First-principles data

## monolayer SnO/Sb(01-12)
r²SCAN+rVV10 with HSE06 band edges results
remark: this method failed a lab check: a barrier's change between two contacts, against spectra
electron barrier: 1.879 eV
hole barrier: 2.11 eV